First-principles data

HfK$_2$Se$_3$ [Cmcm, orthorhombic]
functional: DFT (PBE)
density: 4.12 g/cm³
cohesive energy: 4.01 eV/atom